First-principles data

According to PBE, Cs4Rb3GdO5 (#146) has a conventional cell volume (hexagonal axes, Z = 3) of 1218 Å³ and a volume per atom of 31.22 Å³. According to r2SCAN+U, Mg2VO3 (#164) has a conventional cell volume (6 atoms) of 57.24 Å³ and a volume per atom of 9.540 Å³.